Calculations on Rb2AcYTe2S2 (P2/m) with PBEsol yield a speed of sound (longitudinal, polycrystalline) of 3.409 km/s, a polycrystalline shear wave velocity of 1.983 km/s and an elastic-constant Debye temperature TD of 200.8 K.

With PET-OMAD-S (machine-learned potential), we obtain for B2 ScRh (Pm-3m) a speed of sound (longitudinal, polycrystalline) of 5.207 km/s, a polycrystalline shear wave velocity of 2.571 km/s and an elastic-constant Debye temperature TD of 340.1 K. As measured, it has a Debye temperature of 409 K (CsCl type, calorimetric, extrapolated to 0 K).